DFT results

| crystal | symmetry | system | theory | remark | net magnetization [μB per atom] |
|---|---|---|---|---|---|
| RuNiCa2O6 | C2/m | - | r²SCAN+U | - | 0.40 |
| Ti2PbCaO6 | Pmc21 | - | hybrid DFT (HSE06) | - | 0.00 |
| Mn2PtGa | P4/mmm | - | DFT (r2SCAN) | - | 0.00 |
| Ti8O13 | C2/m | - | DFT (r2SCAN) | the magnetic order is undecided | 0.06 |
| La3Na11H8O6 | Cmmm | - | hybrid DFT (HSE06) | - | 0.00 |
| Ru2MgTe5 | Imm2 | - | r²SCAN+rVV10 | - | 0.00 |
| SnMn2SiO6 | Pnma | - | r²SCAN+U+rVV10 | - | 0.00 |
| Mn3Rb6Cl14 | P3 | - | r²SCAN+U | the magnetic order is undecided | 0.57 |
| YOsAl2 | Cmcm | - | DFT (r2SCAN) | - | 0.00 |
| Sr3Er2Ru12O36 | Pm | - | DFT (r2SCAN) | 4f moments left out | 0.00 |
| Tl2UF7 | C2/c | - | r²SCAN+U | - | 0.00 |
| Zn3SeS2 | Cc | - | DFT (r2SCAN) | - | 0.00 |
| TiPo3O8 | Ia-3 | - | HSEsol | - | 0.00 |
| GaPd12Cr3 | P4/mmm | - | DFT (r2SCAN) | - | 0.00 |
| SnCaF6 | Fm-3m | - | r²SCAN+rVV10 | - | 0.00 |
| Ga3NbTi4 | I4/mcm | - | DFT (r2SCAN) | - | 0.34 |
| BiAgNdLi2 | P4/nmm | - | DFT (r2SCAN) | 4f moments left out | 0.00 |
| In5Rh6Ta | Cmmm | - | DFT (r2SCAN) | - | 0.00 |
| AlFe14Mn | Cmmm | - | DFT (r2SCAN) | - | 2.46 |
| FeCl2 | - | 2D sheet, two stacked monolayers, same orientation, chlorine above deeper-lying chlorine | HSEsol | - | 1.33 |
| TcW | P42/mmc | - | DFT (r2SCAN) | - | 0.00 |
| AlBi3O6 | Cmc21 | - | hybrid DFT (HSE06) | - | 0.00 |
| Co3VSe4 | R3m | - | DFT (r2SCAN) | - | 0.00 |
| OsCl3F | Pmma | - | r²SCAN+rVV10 | - | 0.00 |
| CrTi2P3O12 | C2/c | - | r²SCAN+U | - | 0.00 |
| Pd2TmSi2 | I4/mmm | - | PBEsol+SOC | - | 0.24 |
| IrMo2O6 | P-3m1 | at a pressure of 2.5 GPa | DFT (r2SCAN) | not the ground state | 0.44 |
| Y5Sb3S | P63/mcm | - | r²SCAN+rVV10 | - | 0.00 |
| RuSi2O6 | P-31m | - | DFT (r2SCAN) | the magnetic order is undecided | 0.00 |
| NbZrO4 | C2/m | - | DFT (r2SCAN) | - | 0.00 |
| SiC2 | Pbam | - | r²SCAN+rVV10 | - | 0.00 |
| Fe3Ta2Ge | R-3m | - | DFT (r2SCAN) | - | 0.00 |